Computed values

compound; symmetry; case; theory; result
RbKC2; Pnma, #62; -; r2SCAN; "mass density 2.43 g/cm³; ΔE vs. competing phases 185 meV/atom; energy of cohesion 4.05 eV atom⁻¹"
LiMnCl4; Fdd2, #43; -; r2SCAN+U; mass density 2.60 g/cm³
Cs2Ag2CrS4; P42/mcm, #132; -; r2SCAN+rVV10; "mass density 4.54 g/cm³; ΔE vs. competing phases 8 meV/atom; energy of cohesion 3.54 eV atom⁻¹"
Li2Zr6Ru3Cl6; R-3, #148; -; r2SCAN+rVV10; "mass density 5.30 g/cm³; ΔE vs. competing phases 273 meV/atom; energy of cohesion 5.16 eV atom⁻¹; N(EF) 0.56 per eV per atom"
Sm2Bi; I4/mmm, #139; -; r2SCAN; "mass density 9.15 g/cm³; N(EF) 0.84 per eV per atom"
Cd3PI3; Pmm2; -; r2SCAN+rVV10; "mass density 5.05 g/cm³; ΔE vs. competing phases 13 meV/atom; energy of cohesion 2.20 eV atom⁻¹"
LaSn; Cmcm, #63; -; PBE; "mass density 6.61 g/cm³; ΔE vs. competing phases -27 meV/atom; energy of cohesion 4.51 eV atom⁻¹; N(EF) 0.81 per eV per atom"
ZrBeAs2; P3m1, #156; -; HSE06; mass density 5.49 g/cm³
Hf5Sn2Te2Se10; Pm, #6; no spin; r2SCAN+rVV10; "mass density 6.90 g/cm³; energy of cohesion 5.03 eV atom⁻¹"
Rb2HgS2; I4/mmm; -; r2SCAN; "mass density 3.81 g/cm³; ΔE vs. competing phases -67 meV/atom; energy of cohesion 2.58 eV atom⁻¹"
BaMg2Te3; Cmcm; -; r2SCAN+rVV10; "mass density 4.97 g/cm³; ΔE vs. competing phases 40 meV/atom; energy of cohesion 3.58 eV atom⁻¹"
Ca3Ir4Si4; I-43m, #217; -; PBE; "mass density 7.98 g/cm³; ΔE vs. competing phases -13 meV/atom; energy of cohesion 5.71 eV atom⁻¹; N(EF) 0.49 per eV per atom"